DFT results

[hybrid DFT (HSE06)] BaSr2LaO4 (Cm): unit cell volume (16 atoms) = 286.7 Å³
[DFT (r2SCAN)] NaAgI6 (P-1): cell volume V (Z = 1) = 357.2 Å³, volume per atom = 44.65 Å³
[MACE-MPA-0 (machine-learned potential)] BaCaGe2O6 (P4/mmm): conventional cell volume = 117.3 Å³, number of formula units Z = 1
[r²SCAN+D3] MgOsZnH6 (F-43m): cell volume V = 278.3 Å³, number of atoms in the cell = 36, volume per atom = 7.730 Å³
[DFT (PBEsol)] MoNb2N3 (P63/mmc): cell volume = 122.8 Å³, number of atoms in the cell = 12
[hybrid DFT (HSE06)] ordered BeSe0.4Te0.6 (I-4m2): volume of the unit cell (20 atoms) = 402.6 Å³, volume per atom = 20.13 Å³
[PET-OMat-S (machine-learned potential)] Li2Sr (Fd-3m): cell volume V = 774.7 Å³, number of formula units Z = 8, volume per atom = 32.28 Å³
[DFT (r2SCAN)] Ra2CmF8 (C2/m): volume of the unit cell = 372.2 Å³, number of atoms in the cell = 22, volume per atom = 16.92 Å³